First-principles data

Within r²SCAN, RbInSn3Ge2 (Cmc21) is found to have a unit cell volume (28 atoms) of 848.1 Å³.

Within r²SCAN, Ag2Hg2In (P-3m1) is found to have a unit cell volume (Z = 1) of 106.1 Å³.